DFT results

| compound | symmetry | theory | result |
|---|---|---|---|
| delafossite CuO2Sc | R-3m | MACE-MPA-0 (machine-learned potential) | volume of the conventional unit cell (hexagonal axes) 157.4 Å³; number of formula units Z 3; volume per atom 13.11 Å³ |
| Tl2Se | R-3m | r2SCAN | volume of the conventional unit cell (hexagonal axes, 9 atoms) 305.8 Å³; volume per atom 33.98 Å³ |